{"compound": "CdNa2SiSe4", "space_group": "Pc", "method": "r²SCAN", "net moment [μB/formula unit]": 0.00}
{"compound": "PS2", "space_group": "P21", "method": "r2SCAN+rVV10", "magnetic moment [μB/formula unit]": 0.00}
{"compound": "Ga2NiCe", "space_group": "Cmcm", "method": "r²SCAN", "remark": "the magnetic order is undecided", "magnetic moment per formula unit [μB]": 1.02}
{"compound": "Co3AlRu3", "space_group": "R3m", "method": "PBEsol", "remark": "not the ground state", "net magnetic moment [μB/formula unit]": 3.73}
{"compound": "In5CuSe4S4", "space_group": "C2", "method": "HSE06", "net magnetic moment [μB per formula unit]": 0.00}
{"compound": "MoSb2O8", "space_group": "P-1", "method": "r²SCAN", "total spin moment [μB/formula unit]": 0.00}
{"compound": "FePt", "space_group": "R-3m", "method": "PBEsol", "magnetic moment [μB/formula unit]": 3.12}
{"compound": "CrNiRh6", "space_group": "P4/mmm", "method": "r²SCAN", "net magnetic moment per f.u. [μB]": 0.20}
{"compound": "AuInHfF6", "space_group": "P21/c", "method": "r²SCAN", "magnetic moment [μB per formula unit]": 0.00}
{"compound": "V2PtTe3", "space_group": "Pmmn", "method": "r2SCAN+rVV10", "magnetic moment [μB per formula unit]": 0.00}
{"compound": "GaCoLuO4", "space_group": "Cm", "method": "PBEsol", "net moment per formula unit [μB]": 0.00}
{"compound": "Ba2EuBiO6", "space_group": "Fm-3m", "method": "r2SCAN+rVV10", "total spin moment [μB/formula unit]": 6.0}
{"compound": "rock-salt YP", "space_group": "Fm-3m", "method": "r²SCAN", "magnetic moment per formula unit [μB]": 0.00}
{"compound": "MgS", "space_group": "Pm-3n", "method": "r2SCANh", "total magnetic moment [μB/formula unit]": 0.00}
{"compound": "PbFeGe3O7(OH)2·H2O", "space_group": "P21/m", "method": "r2SCAN+U", "total magnetic moment per formula unit [μB]": 0.00}
{"compound": "CsPbAsSe3", "space_group": "P213", "method": "r²SCAN", "total spin moment per formula unit [μB]": 0.00}
{"compound": "Fe3Pt2Ni5", "space_group": "P4/mmm", "method": "LDA+SOC", "remark": "another spin order may be lower", "magnetic moment [μB per formula unit]": 10.96}
{"compound": "Ca2MgTiO5", "space_group": "Ima2", "method": "SCAN", "magnetic moment per formula unit [μB]": 0.00}
{"compound": "Ga2HgS2", "space_group": "R-3m", "method": "r2SCAN+rVV10", "total spin moment [μB per formula unit]": 0.00}
{"compound": "RhNi4Ca2Sb3", "space_group": "P-4m2", "method": "r²SCAN", "net moment [μB/formula unit]": 0.00}
{"compound": "Li2HgSiO4", "space_group": "Pmn21", "method": "r²SCAN", "magnetic moment per formula unit [μB]": 0.00}
{"compound": "LaPdHg", "space_group": "P-62m", "method": "r²SCAN", "magnetic moment [μB per formula unit]": 0.00}
{"compound": "CrTaP4", "space_group": "Cm", "method": "r²SCAN", "net moment per formula unit [μB]": 0.00}
{"compound": "Ba2RhN", "space_group": "P4/mmm", "method": "r2SCAN+rVV10", "net magnetic moment [μB/formula unit]": 0.49}
{"compound": "PdRaP", "space_group": "P213", "method": "r²SCAN", "net magnetic moment [μB per formula unit]": 0.00}
{"compound": "Sr2CeUO6", "space_group": "P21/c", "method": "r2SCAN+U", "total spin moment [μB/formula unit]": 0.00}
{"compound": "Sn4Ni3CaO12", "space_group": "Im-3", "method": "PBE+U", "remark": "another spin order may be lower", "magnetic moment [μB/formula unit]": 6.0}
{"compound": "Ni6VTi", "space_group": "P63/mmc", "method": "r²SCAN", "magnetic moment [μB per formula unit]": 1.03}
{"compound": "IrThBa2O6", "space_group": "Fm-3m", "method": "r²SCAN", "magnetic moment per formula unit [μB]": 1.0}
{"compound": "InAg2F6", "space_group": "P42/mnm", "method": "HSE06", "M_tot [μB per formula unit]": 1.00}
{"compound": "Mg3Mn3Se2Te4", "space_group": "P3m1", "method": "PBEsol", "remark": "another spin order may be lower", "net magnetic moment [μB per formula unit]": 14.79}
{"compound": "CsBF4", "space_group": "I41/amd", "method": "r²SCAN", "magnetic moment [μB per formula unit]": 0.00}